DFT results

tetragonal Fe3Co [P4/mmm], single bismuth impurity atom by r2SCAN meta-GGA → solution energy of Bi 2.59 eV, heat of solution of bismuth at its solubility limit 2.59 eV, change in supercell volume due to one Bi atom 14.7 Å³